{"formula": "monoclinic AlIn2Te2S2", "sg": "Cm", "xc": "r2SCAN", "conventional cell volume (Z = 2) [Å³]": 357.2, "volume per atom [Å³]": 25.51}
{"formula": "triclinic Li15CuNi4(PO4)8", "sg": "P1", "xc": "r2SCAN+U", "conventional cell volume [Å³]": 651.6, "number of atoms in the cell": 60, "volume per atom [Å³]": 10.86}
{"formula": "orthorhombic LiCuFe2TeS3", "sg": "P2221", "xc": "r2SCAN", "conventional cell volume [Å³]": 330.6, "number of formula units Z": 2}
{"formula": "monoclinic HgPb3Sn2Te6", "sg": "C2/m", "xc": "r2SCAN", "conventional cell volume (Z = 2) [Å³]": 788.6, "volume per atom [Å³]": 32.86}
{"formula": "Nd3Ni2Sn7", "sg": "Cmmm", "xc": "r2SCAN", "conventional cell volume [Å³]": 576.0, "number of formula units Z": 2}
{"formula": "cubic tantalum hemicarbide", "sg": "Fd-3m", "xc": "r2SCAN+SOC", "conventional cell volume (Z = 16) [Å³]": 664.8}
{"formula": "YScAg2Ge2", "sg": "P3m1", "xc": "r2SCAN", "conventional cell volume (6 atoms) [Å³]": 119.5}
{"formula": "In2GaP3", "sg": "Imm2", "xc": "LDA", "conventional cell volume [Å³]": 275.6, "number of atoms in the cell": 12, "volume per atom [Å³]": 22.97}
{"formula": "LaRhO3", "sg": "Pnma", "xc": "r2SCAN", "conventional cell volume (20 atoms) [Å³]": 250.6, "volume per atom [Å³]": 12.53}
{"formula": "monoclinic europium oxysulfate", "sg": "C2/c", "xc": "vdW-DF2", "conventional cell volume [Å³]": 484.6, "number of atoms in the cell": 36, "volume per atom [Å³]": 13.46}
{"formula": "fcc titanium", "xc": "LDA", "conventional cell volume [Å³]": 63.92, "number of atoms in the cell": 4, "volume per atom [Å³]": 15.98}
{"formula": "orthorhombic Ti2Bi3Sb", "sg": "Fmm2", "xc": "r2SCAN", "conventional cell volume [Å³]": 569.3, "number of formula units Z": 4, "volume per atom [Å³]": 23.72}
{"formula": "rhombohedral InAl4N2P3", "sg": "R3m", "xc": "BLYP", "conventional cell volume (hexagonal axes) [Å³]": 546.5, "number of atoms in the cell": 30, "volume per atom [Å³]": 18.22}
{"formula": "trigonal In3PSb2", "sg": "P3m1", "xc": "HSE06", "conventional cell volume (Z = 1) [Å³]": 190.9}
{"formula": "cubic Sn3InO", "sg": "Pm-3m", "xc": "r2SCAN", "conventional cell volume [Å³]": 115.3, "number of atoms in the cell": 5}
{"formula": "rhombohedral NaLi2AlF6", "sg": "R-3", "xc": "MS-B86bl", "conventional cell volume (hexagonal axes, Z = 3) [Å³]": 332.2}